{"formula": "TaCu2", "sg": "Fmmm", "xc": "TM", "remark": "doubtful: the cell isn't fully relaxed", "conventional cell volume (12 atoms) [Å³]": 162.3}
{"formula": "CdAs", "sg": "P2₁/c, monoclinic", "xc": "r2SCAN+rVV10", "volume of the unit cell (Z = 4) [Å³]": 199.0, "volume per atom [Å³]": 24.88}
{"formula": "TaCu₂LiSe₃S", "sg": "Cm, monoclinic", "xc": "SevenNet-0 (machine-learned potential)", "conventional cell volume (16 atoms) [Å³]": 402.0}
{"formula": "Pb₂Nb₃Ti₃B", "sg": "P-62m, hexagonal", "xc": "PBEsol", "unit cell volume (Z = 1) [Å³]": 158.3, "volume per atom [Å³]": 17.59}
{"formula": "CoCu₂SeO₆", "sg": "C2/c, monoclinic", "xc": "r2SCAN+U", "cell volume (40 atoms) [Å³]": 417.2}
{"formula": "HfTiCN", "sg": "Pmma", "xc": "OFR2", "unit-cell volume [Å³]": 87.86, "number of formula units Z": 2}
{"formula": "Ga₄As₃Bi", "sg": "P-43m, cubic", "xc": "MACE-MPA-0 (machine-learned potential)", "unit cell volume (8 atoms) [Å³]": 208.5, "volume per atom [Å³]": 26.07}
{"formula": "InScN₂", "sg": "P-4m2, tetragonal", "xc": "rSCAN", "unit cell volume [Å³]": 60.02, "number of atoms in the cell": 4}
{"formula": "sodium tetrafluoroferrate (NaFeF₄)", "sg": "Cmcm, orthorhombic", "xc": "r2SCAN+U", "cell volume V [Å³]": 373.2, "number of atoms in the cell": 24}
{"formula": "SnAuSr", "sg": "C2/m, monoclinic", "xc": "r2SCAN", "conventional cell volume (12 atoms) [Å³]": 319.1, "volume per atom [Å³]": 26.59}
{"formula": "In₄Nb", "sg": "Im-3m, cubic", "xc": "r2SCAN", "cell volume (10 atoms) [Å³]": 277.7}
{"formula": "Ga5Ge2", "sg": "Cm", "xc": "r2SCAN", "conventional cell volume [Å³]": 646.0, "number of formula units Z": 4}
{"formula": "SrSiN₂", "sg": "I-42d, tetragonal", "xc": "WC", "unit cell volume [Å³]": 209.3, "number of formula units Z": 4}
{"formula": "Sn₅SSe₄", "sg": "I4/mmm, tetragonal", "xc": "SevenNet-l3i5 (machine-learned potential)", "conventional cell volume [Å³]": 544.7, "number of formula units Z": 2, "volume per atom [Å³]": 27.23}
{"formula": "Nb₂C₃", "sg": "R-3m, rhombohedral", "xc": "r2SCAN", "unit cell volume (hexagonal axes, Z = 3) [Å³]": 170.9}
{"formula": "CuGeTe", "sg": "Pmn2₁, orthorhombic", "xc": "r2SCAN", "cell volume (6 atoms) [Å³]": 127.1}